Simulation summary

## CsLiCN2 in P2/c, interstitial Li, in the growth that favours it most
r2SCAN with HSE06 band edges results
formation energy with Fermi level in mid gap: 1.14 eV

## pyrite-type RuS2, Se_{S} defect, in the growth that favours it most
r2SCAN with HSE06 band edges results
formation energy with Fermi level in mid gap: 0.23 eV

## Ge4SeS3 in P-1, Se_{S} defect, site 2i at 0.19 0.21 0.66, in the growth that favours it most
r2SCAN+rVV10 with HSE06 band edges results
formation energy with Fermi level in mid gap: 0.02 eV

## BeCd3Te4 in I-42m, Va_{Cd} defect, site 2a at 0 0 0, in the growth that favours it most
r2SCAN+rVV10 with HSE06 band edges results
formation energy with Fermi level in mid gap: 0.67 eV

## Zn3TeSe2 in Cc, Li_{Zn} defect, site 4a at 0.02 0.24 0.5, in the growth that favours it most
r2SCAN+rVV10 with HSE06 band edges results
formation energy with Fermi level in mid gap: 0.03 eV

## MgGeN2 in I-42d, Sb_{Ge} defect, in equilibrium with the phases into which the crystal would decompose
r2SCAN with HSE06 band edges results
formation energy with Fermi level in mid gap: 1.95 eV

## BiB2O4F in P32, Be_{B} defect, site 3a at 0.02 0.4 0.45, in the growth that favours it most
r2SCAN with HSE06 band edges results
remark: further charges may be stable
formation energy with Fermi level in mid gap: -0.20 eV

## InZnPS in R3m, Va_{P} defect, in the growth that favours it most
r2SCAN with HSE06 band edges results
remark: further charges may be stable
formation energy with Fermi level in mid gap: 1.56 eV

## Ga4LaNaS8 in Fddd, Mg_{Ga} defect, site 32h at 0.09 0.3 0.25, in the growth that favours it most
r2SCAN with HSE06 band edges results
formation energy with Fermi level in mid gap: 0.56 eV

## SnSr2O4 in Cmce, Sn_{Sr} defect, in the growth that favours it most
r2SCAN with HSE06 band edges results
remark: further charges may be stable
formation energy with Fermi level in mid gap: 1.32 eV

## chalcopyrite InCuSe2 in I-42d, Sn_{In} defect, in the growth that favours it most
r2SCAN with HSE06 band edges results
remark: further charges may be stable
formation energy with Fermi level in mid gap: 0.16 eV

## Al3InP4 in P-43m, Mg_{In} defect, in the growth that favours it most
r2SCAN with HSE06 band edges results
formation energy with Fermi level in mid gap: 0.55 eV

## Pt2TlSe3 in P-3m1, P_{Se} defect, in the growth that favours it most
r2SCAN with HSE06 band edges results
formation energy with Fermi level in mid gap: 0.87 eV

## CdZnS2 in Pna21, S on Zn's site, in the growth that favours it most
r2SCAN with HSE06 band edges results
formation energy with Fermi level in mid gap: 2.16 eV

## CaSe2O5 in Pbca, La_{Ca} defect, in the growth that favours it most
r2SCAN with HSE06 band edges results
remark: further charges may be stable
formation energy with Fermi level in mid gap: 0.83 eV

## Ba2YAlSe5 in P-1, K on Ba's site, site 2i at 0.13 0.48 0.29, in the growth that favours it most
r2SCAN+rVV10 with HSE06 band edges results
remark: further charges may be stable
formation energy with Fermi level in mid gap: 0.11 eV

## Ba2Ge in Pnma, La on Ba's site, site 4c at 0.15 0.25 0.58, in the growth that favours it most
r2SCAN with HSE06 band edges results
remark: further charges may be stable
formation energy with Fermi level in mid gap: -0.20 eV

## AlBeLa3S7 in P63, Pr_{La} defect, in the growth that favours it most
r2SCAN with HSE06 band edges results
formation energy with Fermi level in mid gap: 0.06 eV

## AlInP2 in P-4m2, Ce_{In} defect, in the growth that favours it most
r2SCAN with HSE06 band edges results
formation energy with Fermi level in mid gap: 2.29 eV

## takedaite (Ca3B2O6), Si_{B} defect, in the growth that favours it most
r2SCAN with HSE06 band edges results
formation energy with Fermi level in mid gap: 2.13 eV

## chalcopyrite ZnGeP2 in I-42d, Li_{Zn} defect, in the growth that favours it most
r2SCAN with HSE06 band edges results
formation energy with Fermi level in mid gap: 0.32 eV

## CrVO4-type InPO4, H_{i} defect, in the growth that favours it most
r2SCAN with HSE06 band edges results
remark: further charges may be stable
formation energy with Fermi level in mid gap: 0.14 eV

## alpha-PbO, F_{O} defect, in the growth that favours it most
r2SCAN+rVV10 with HSE06 band edges results
remark: further charges may be stable
formation energy with Fermi level in mid gap: -0.09 eV

## CuCdGaS3 in Cm, Ga vacancy, in the growth that favours it most
r2SCAN with HSE06 band edges results
remark: further charges may be stable
formation energy with Fermi level in mid gap: 1.40 eV